{"formula": "CsSrSmBr6", "sg": "P-31c", "xc": "r2SCAN+rVV10", "remark": "4f levels left out", "hull distance [meV/atom]": 63, "calculated density [g/cc]": 3.74}
{"formula": "Cr2P5O15", "sg": "P2/c", "xc": "r2SCAN+U", "hull distance [meV/atom]": 61, "calculated density [g/cc]": 3.06}
{"formula": "C13H20N2O", "sg": "P-1", "xc": "r2SCAN+rVV10", "hull distance [meV/atom]": 108, "cohesive energy [eV/atom]": 4.60, "calculated density [g/cc]": 1.31}
{"formula": "Sr2TaVO6", "sg": "I4/m", "xc": "r2SCAN+U", "hull distance [meV/atom]": 0.0, "calculated density [g/cc]": 6.71, "SOC-corrected formation energy [eV/atom]": -3.247}
{"formula": "LiCaNpN3", "sg": "P21/m", "xc": "r2SCAN meta-GGA", "hull distance [meV/atom]": 82, "cohesive energy [eV/atom]": 4.91, "calculated density [g/cc]": 6.33, "SOC-corrected formation energy [eV/atom]": -1.221}
{"formula": "Rb2CdUSe4", "sg": "P2/m", "xc": "r2SCAN+rVV10", "hull distance [meV/atom]": 22, "cohesive energy [eV/atom]": 3.82, "calculated density [g/cc]": 5.80}
{"formula": "CuHgPtO4", "sg": "Imma", "xc": "r2SCAN meta-GGA", "hull distance [meV/atom]": 4, "cohesive energy [eV/atom]": 3.67, "calculated density [g/cc]": 9.92, "SOC-corrected formation energy [eV/atom]": -0.621}
{"formula": "Ca2AgRuO6", "sg": "R3", "xc": "r2SCAN meta-GGA", "hull distance [meV/atom]": 80, "cohesive energy [eV/atom]": 4.78, "calculated density [g/cc]": 5.10}